compound, space group, method, remark, result
tetragonal Fe4Al3Si, P4/mmm, r2SCAN meta-GGA, doubtful: it relaxed to a cell whose proportions differ from the given one's by over 8%, unit cell volume (8 atoms) 94.18 Å³
Ag2CdSnSTe3, Cc, PET-OMat-S (machine-learned potential), -, conventional cell volume 1031 Å³; number of formula units Z 4
monoclinic HfTa2Nb4N7, C2/m, r2SCAN meta-GGA, -, unit cell volume 309.7 Å³; number of formula units Z 2
cubic Sr2MnTiO6, Fm-3m, DFT (PBE), -, volume of the conventional unit cell 465.2 Å³; number of atoms in the cell 40